compound & symmetry & method & remark & result \\
\hline
AgBr7 & P-1, #2 & r2SCAN+rVV10 & - & volume of the conventional unit cell (16 atoms) 491.7 Å³; volume per atom 30.73 Å³ \\
Pb4Hf3ZrO12 & I4mm & DFT-PBEsol & - & volume of the unit cell 564.4 Å³; number of atoms in the cell 40 \\
NaScH4 & Cmcm, #63 & DFT (LDA) & doubtful: it relaxed to a cell whose proportions differ from the given one's by over 8% & conventional cell volume 246.3 Å³; number of atoms in the cell 24 \\
UZr3C4 & Cmmm, #65 & DFT-r2SCAN & - & unit cell volume (16 atoms) 218.7 Å³ \\
AgInSe2 & Pna21 & DFT-r2SCAN & - & unit-cell volume 449.7 Å³; number of atoms in the cell 16; volume per atom 28.11 Å³ \\
LiSr2CuH6 & Fm-3m, #225 & r2SCAN+rVV10 & - & volume of the conventional unit cell 3402 Å³; number of formula units Z 32 \\
hexagonal diamond Si & P63/mmc & r2SCAN+rVV10 & - & unit cell volume 80.27 Å³; number of atoms in the cell 4; volume per atom 20.07 Å³ \\
Pb2SSe & I41/amd & WC & - & unit cell volume 432.1 Å³; number of formula units Z 4; volume per atom 27.00 Å³ \\
CuAuGeSe3 & Cc, #9 & r2SCAN+rVV10 & - & unit cell volume (Z = 4) 551.8 Å³; volume per atom 22.99 Å³ \\
CrCo2 & Cm, #8 & MACE-MPA-0 (machine-learned potential) & - & unit cell volume 128.9 Å³; number of atoms in the cell 12; volume per atom 10.74 Å³ \\
LiSi2Sb3 & Imm2, #44 & r2SCAN-L & - & volume of the unit cell (Z = 2) 334.3 Å³ \\
ordered Mg0.4Zn0.6Se & R3m, #160 & DFT-r2SCAN & - & unit cell volume (hexagonal axes, 30 atoms) 723.0 Å³; volume per atom 24.10 Å³ \\
K2ZrSb2O6 & R-3m & DFT-r2SCAN & - & cell volume V (hexagonal axes, Z = 3) 586.7 Å³ \\
Ca2WMoO6 & C2/m, #12 & r2SCAN+U & - & volume of the conventional unit cell 245.6 Å³; number of formula units Z 2 \\
KYGeS4 & P2_1, #4 & DFT-r2SCAN & - & cell volume (14 atoms) 358.4 Å³ \\
Hg2MoO4·H2O & Pbcn, #60 & DFT-r2SCAN & - & cell volume 640.8 Å³; number of formula units Z 4 \\
IrPS & P2_13, #198 & PET-OMat-S (machine-learned potential) & - & unit-cell volume (12 atoms) 184.3 Å³ \\
Bi3SbTe6 & R3m, #160 & r2SCAN+D4 & - & unit cell volume (hexagonal axes, Z = 3) 1046 Å³ \\
K3ScAs2 & Ibam & r2SCAN+rVV10 & - & conventional cell volume (Z = 4) 798.2 Å³; volume per atom 33.26 Å³ \\
tetragonal TiRh & - & DFT-r2SCAN & - & unit cell volume (2 atoms) 29.52 Å³; volume per atom 14.76 Å³ \\
C15 UAl2 & - & TM & - & conventional cell volume 441.7 Å³; number of formula units Z 8 \\
MgAl28O42 & R3 & DFT-r2SCAN & - & unit-cell volume (hexagonal axes, 213 atoms) 1911 Å³ \\
Ga3P2Sb & I-4m2, #119 & DFT-PBEsol & - & volume of the unit cell 272.2 Å³; number of formula units Z 2 \\
BaCaGe4O10 & P1, #1 & DFT-PBEsol & - & unit cell volume 192.8 Å³; number of formula units Z 1; volume per atom 12.05 Å³ \\